Calculated properties

Cr₃O₈Zn₃ (R-3m), magnetic moments in a 120° arrangement by LDA (remark: doubtful: the smearing may have much effect on the result) => energy relative to the ferromagnetically initialized state 15.85 meV per Cr atom